Calculated properties

- InAlNSb (space group P3m1): GGA-PBEsol unit cell volume (Z = 1) 85.45 Å³, volume per atom 21.36 Å³
- AlBaSiH (space group P-3m1): r²SCAN unit cell volume 171.5 Å³, number of formula units Z 2, volume per atom 21.44 Å³
- CoNiGeSi (space group P21/m): PET-OMat-S (machine-learned potential) unit cell volume (8 atoms) 102.1 Å³, volume per atom 12.77 Å³
- thortveitite (Sc2Si2O7) (space group C2/m): HSE06 unit cell volume 253.7 Å³, number of formula units Z 2, volume per atom 11.53 Å³